Simulation summary

SrPbF6 (space group R-3m); PET-MAD-S 1.6+D3(BJ) (machine-learned potential); frequency of the lowest Γ-point optical mode (negative values denote imaginary frequencies): -106.8 cm^-1
Ni5Al (space group #65); r2SCAN; distance from nickel to the furthest atom in its first coordination sphere: 2.502 Å